First-principles data

| crystal | space group | functional | result |
|---|---|---|---|
| orthorhombic Pt7Fe2 | Fmmm | HSE06 hybrid DFT | unit cell volume (Z = 4) 531.3 Å³ |
| orthorhombic Ga2InRu6Nb3 | Immm | HSE12s | unit cell volume (24 atoms) 354.0 Å³; volume per atom 14.75 Å³ |
| monoclinic SnHfS4 | C2/c | rVV10 | unit cell volume (Z = 4) 563.5 Å³ |
| cubic LuF3 | Pm-3m | AM05 | unit cell volume (4 atoms) 78.24 Å³; volume per atom 19.56 Å³ |
| orthorhombic Bi5Pd3Ba2 | Ibam | r2SCAN+rVV10 | unit cell volume 1124 Å³; number of formula units Z 4 |
| La2PtAg3 | Pmm2 | HISS | unit cell volume (6 atoms) 148.6 Å³; volume per atom 24.76 Å³ |
| HfSn2 | Cmcm | r2SCAN-L | unit cell volume 273.7 Å³; number of atoms in the cell 12 |
| trigonal WVKBr6 | P3 | r2SCAN+U+rVV10 | unit cell volume 290.9 Å³; number of formula units Z 1 |
| rhombohedral Li7SbO6 | R3 | r2SCAN meta-GGA | unit cell volume (hexagonal axes, Z = 3) 385.1 Å³ |
| tetragonal HfSrB4C4 | P4/m | DFT (PBEsol) | unit cell volume (Z = 1) 98.42 Å³; volume per atom 9.842 Å³ |
| monoclinic Mn2PbI6 | C2/m | SevenNet-l3i5+D3(BJ) (machine-learned potential) | unit cell volume 644.0 Å³; number of atoms in the cell 18 |
| cubic CuAgLa2 | Fm-3m | r2SCAN meta-GGA | unit cell volume 418.2 Å³; number of atoms in the cell 16; volume per atom 26.14 Å³ |
| orthorhombic ordered Mg0.5Zn0.5O | Cmmm | PBE+D3(BJ) | unit cell volume 202.5 Å³; number of atoms in the cell 16; volume per atom 12.66 Å³ |
| trigonal AlGa2P2As | P3m1 | MACE-MPA-0 (machine-learned potential) | unit cell volume (6 atoms) 130.2 Å³ |
| orthorhombic SnAu4Rh4Mn5 | Pmmn | r2SCAN meta-GGA | unit cell volume 436.5 Å³; number of formula units Z 2; volume per atom 15.59 Å³ |
| tetragonal InAlN2 | P4/mmm | DFT-LDA | unit cell volume 42.28 Å³; number of formula units Z 1; volume per atom 10.57 Å³ |
| rhombohedral Tl3AsSe3 | R3m | vdW-DF3-opt2 | unit cell volume (hexagonal axes, Z = 3) 606.9 Å³ |
| cubic CrV | Pm-3m | vdW-DF3-opt2 | unit cell volume 24.15 Å³; number of atoms in the cell 2 |
| orthorhombic Al4O9B2 | Cmc2_1 | HSE06 hybrid DFT | unit cell volume (60 atoms) 594.6 Å³; volume per atom 9.910 Å³ |
| Li3Al2GaO6 | Cm | DFT (PBEsol) | unit cell volume 247.4 Å³; number of formula units Z 2 |
| tetragonal Tl2RuIr3Sc6 | I4mm | r2SCAN meta-GGA | unit cell volume 449.9 Å³; number of atoms in the cell 24 |
| orthorhombic KFr3Cl4 | Cmmm | HSE06 hybrid DFT | unit cell volume 685.1 Å³; number of formula units Z 2 |
| hexagonal AlPdMg2 | P6_3/mmc | HSE06 hybrid DFT | unit cell volume 144.2 Å³; number of formula units Z 2 |
| MgZn4O5 | Imm2 | r2SCAN meta-GGA | unit cell volume 237.0 Å³; number of atoms in the cell 20; volume per atom 11.85 Å³ |
| SrCuIn5 | Cmmm | r2SCAN meta-GGA | unit cell volume (84 atoms) 2150 Å³ |
| Ti5CrB9 | Cmcm | r2SCAN meta-GGA | unit cell volume (Z = 4) 538.8 Å³; volume per atom 8.980 Å³ |
| body-centered cubic Mg | - | r2SCAN meta-GGA | unit cell volume 44.72 Å³; number of atoms in the cell 2; volume per atom 22.36 Å³ |
| cubic Li7NaO4 | P-43m | DFT-LDA | unit cell volume 100.9 Å³; number of formula units Z 1 |
| orthorhombic NiCu2 | Cmcm | MACE-MPA-0 (machine-learned potential) | unit cell volume (Z = 4) 139.1 Å³; volume per atom 11.59 Å³ |
| LaMgSiB3 | I4/mmm | r2SCAN meta-GGA | unit cell volume (Z = 4) 352.8 Å³ |
| cubic BeMo | Pm-3m | r2SCAN meta-GGA | unit cell volume (Z = 1) 23.82 Å³; volume per atom 11.91 Å³ |
| tetragonal HfCl4 | I4_1/amd | r2SCAN meta-GGA | unit cell volume 452.4 Å³; number of atoms in the cell 20 |